Computed values

Ga$_3$B$_5$N$_5$As$_3$ (space group P3m1) by r2SCAN+rVV10 -> volume of the conventional unit cell 186.7 Å³, number of formula units Z 1
AlIn$_2$Hf (space group I$\bar{4}$m2) by DFT (PBEsol) -> volume of the conventional unit cell 160.4 Å³, number of formula units Z 2
ThB (space group Cmcm) by DFT (r2SCAN) -> volume of the conventional unit cell 165.4 Å³, number of atoms in the cell 8
Sc$_2$LaF$_3$At$_6$ (space group Cm) by HSE06+D3(BJ) -> volume of the conventional unit cell (24 atoms) 654.0 Å³, volume per atom 27.25 Å³
Pb2TeSe6 (space group P-31m) by r2SCAN+D3(BJ) -> volume of the conventional unit cell (9 atoms) 232.2 Å³
Zn$_2$CuIrLi$_2$ (space group P3m1) by DFT (r2SCAN) -> volume of the conventional unit cell 78.84 Å³, number of atoms in the cell 6, volume per atom 13.14 Å³
NbTaO$_5$ (space group Cmcm) by DFT (PBE) -> volume of the conventional unit cell (28 atoms) 536.6 Å³
Ga4P3As (space group Pm) by WC -> volume of the conventional unit cell 168.8 Å³, number of atoms in the cell 8
α-diantimony trioxide by DFT (PBE) -> volume of the conventional unit cell 1550 Å³, number of atoms in the cell 80, volume per atom 19.37 Å³
KNb3C2S2 (space group P63/mmc) by DFT (r2SCAN) -> volume of the conventional unit cell (16 atoms) 248.8 Å³, volume per atom 15.55 Å³
MnCu$_3$NaS$_4$ (space group P$\bar{4}$3m) by DFT (r2SCAN) -> volume of the conventional unit cell (Z = 1) 173.0 Å³
RhRuScSb (space group P4/nmm) by DFT (r2SCAN) -> volume of the conventional unit cell (8 atoms) 129.9 Å³, volume per atom 16.24 Å³
AlGa$_3$N$_2$AsP (space group Cm) by DFT-LDA -> volume of the conventional unit cell 245.4 Å³, number of atoms in the cell 16, volume per atom 15.34 Å³
RuNbZr$_2$ (space group P4/mmm) by DFT (r2SCAN) -> volume of the conventional unit cell 75.40 Å³, number of atoms in the cell 4, volume per atom 18.85 Å³
PtNi$_8$La$_2$Si (space group Immm) by DFT (PBEsol) -> volume of the conventional unit cell (24 atoms) 340.3 Å³, volume per atom 14.18 Å³
NiSr$_3$O$_4$ (space group Pm$\bar{3}$m) by DFT (r2SCAN) (remark: not the ground state) -> volume of the conventional unit cell 123.5 Å³, number of formula units Z 1
MnP-type palladium monosilicide by PET-OMAD-S (machine-learned potential) -> volume of the conventional unit cell 116.2 Å³, number of formula units Z 4
Lu2Au3Al5 (space group Cmc21) by DFT (r2SCAN) -> volume of the conventional unit cell 734.8 Å³, number of atoms in the cell 40
2H-LiTaS2 (space group P63/mmc) by r2SCANh -> volume of the conventional unit cell (8 atoms) 124.6 Å³
GaScO$_3$ (space group Cm) by r2SCAN+D3(BJ) -> volume of the conventional unit cell 222.4 Å³, number of atoms in the cell 20, volume per atom 11.12 Å³
Li$_4$W$_5$Ta (space group Cmmm) by MACE-MPA-0 (machine-learned potential) -> volume of the conventional unit cell (Z = 2) 319.1 Å³
PbTaSeS (space group C2/m) by DFT (r2SCAN) -> volume of the conventional unit cell (Z = 8) 742.3 Å³
platinum diiodide (space group C2/m) by r2SCAN+rVV10 -> volume of the conventional unit cell (6 atoms) 201.6 Å³
HfOsSi (space group Pnma) by DFT (r2SCAN) -> volume of the conventional unit cell (Z = 4) 190.1 Å³
ZnBa$_2$SbO$_6$ (space group Fm$\bar{3}$m) by SevenNet-0 (machine-learned potential) -> volume of the conventional unit cell 570.1 Å³, number of formula units Z 4, volume per atom 14.25 Å³
Ru2Al3 (space group P63/mmc) by DFT (PBEsol) -> volume of the conventional unit cell 153.1 Å³, number of atoms in the cell 10
V$_2$Ca$_3$O$_7$ (space group P2$_1$) by r2SCAN+U -> volume of the conventional unit cell 276.7 Å³, number of atoms in the cell 24
KTlAl2Cl8 (space group Cmmm) by PET-MAD-S 1.6 (machine-learned potential) -> volume of the conventional unit cell 624.1 Å³, number of atoms in the cell 24
Al$_5$Rh$_2$Ni$_2$Si$_3$ (space group Fmm2) by PET-OMat-S (machine-learned potential) -> volume of the conventional unit cell 729.7 Å³, number of formula units Z 4, volume per atom 15.20 Å³
Na$_2$C$_3$O$_7$ (space group P$\bar{1}$) by DFT (PBEsol) -> volume of the conventional unit cell 362.2 Å³, number of atoms in the cell 24, volume per atom 15.09 Å³
Ga3Al2As4P (space group R3m) by GFN1-xTB (tight binding) -> volume of the conventional unit cell (hexagonal axes) 682.7 Å³, number of atoms in the cell 30
GaLi$_3$ (space group Fm$\bar{3}$m) by WC -> volume of the conventional unit cell 256.2 Å³, number of formula units Z 4, volume per atom 16.01 Å³